Simulation summary

We ran DFT (r2SCAN) on In2GeTe3 (Imm2) and found that its net moment is 0.00 μB/formula unit. We ran DFT (r2SCAN) on Cu7O8 (Immm, #71) and found that its total magnetic moment is 1.36 μB/formula unit.